{"formula": "GaSe4Te4V4", "sg": "F-43m, no. 216", "xc": "r2SCAN meta-GGA", "Curie temperature [K]": 143, "magnetic transition temperature from mean-field theory (MFT) [K]": 689, "asymptotic Curie temperature [K]": 689, "energy width of the spin-wave spectrum [meV]": 386, "spin wave stiffness D [meV Å²]": 179, "exchange stiffness coefficient [pJ/m]": 1.2}